DFT results

PBEsol+DMFT at 600 K with a fixed double counting run on Ti₃Mn₄Al [Im3̄m], double counting: fixed, bands: pbesol, kelvin: 600 finished: magnetic ions' share of the states at the poorer edge of the gap by DMFT, taken as 0 if there is no gap or a wide band sets it = 0.00 %, electronic heat capacity coefficient by DMFT = 69.6 mJ/(mol K²)
PBEsol+DMFT at 600 K with a fixed double counting run on NbCoB₂ [Pnma], double counting: fixed, bands: pbesol, kelvin: 600 finished: magnetic ions' share of the states at the poorer edge of the gap by DMFT, taken as 0 if there is no gap or a wide band sets it = 0.00 %, electronic heat capacity coefficient by DMFT = 4.64 mJ/(mol K²)